Calculated properties

According to r²SCAN, monoclinic Pt3As2 in C2/c has a reflectivity at 450 nm of 55 %, a reflectivity at 550 nm of 55 %, a reflectivity at 633 nm of 58 % and a reflectivity at 650 nm of 59 %.
At the r²SCAN level, monoclinic Sc6SiS5 in C2/m shows an ε1 at 633 nm of 2.4 and an optical dielectric constant (imaginary part, 633 nm) of 3.6.
According to r²SCAN, Sn2Si2O7 in P-1 has an average net Bader charge per Sn atom of 2.11 e, an average net Bader charge per Si atom of 3.32 e and an average net Bader charge per O atom of -1.55 e.
According to r²SCAN, monoclinic YPt2Ge3 in C2/m has an E_f of -0.71 eV atom⁻¹.
According to r²SCAN, monoclinic V2FeGe in P2_1/m has a Ge 4p orbital occupancy per atom of 3.3 and a barycentre of the filled part of the Ge 4p band referenced to the Fermi energy of -4.04 eV.
According to r²SCAN + SOC, monoclinic Li2Hg2TeO6 in C2/m has a magnitude of the valence-band spin splitting of 0.00 meV, a spin-splitting parameter α of the valence band of 0.00 eV Å, a SOC-induced conduction-band spin splitting of 0.00 meV and a coefficient α of the linear-in-k spin splitting in the conduction band of 0.00 eV Å.
At the r²SCAN+U level, CsTlCu2O2 in P-4 shows an atomic volume of 22.4 Å3/atom.
According to r²SCAN+rVV10, tetragonal Li2AgAuI4 in I-42m has a valence-band hole effective mass within the ab plane of 0.96 mₑ and a mh* along c of 1.5 mₑ.